Simulation summary

We ran r2SCAN+rVV10 on triclinic C$_{10}$H$_9$N$_3$O$_2$S in P-1 and found that its energy separation between the two highest valence bands is 0.21 eV.